DFT results

Formula	Symmetry	Theory	Result
Fe₁₄GaSi	P4/mmm, tetragonal	r²SCAN	unit cell volume (16 atoms) 191.5 Å³
Co₃Pt	P2₁/m, monoclinic	r²SCAN	unit cell volume 96.88 Å³; number of formula units Z 2; volume per atom 12.11 Å³